Calculated properties

Task: estimate the r2SCAN+rVV10 result for K<sub>4</sub>BaP<sub>2</sub>Se in I4/mcm.
Answer: net spin moment 0.00 μB/atom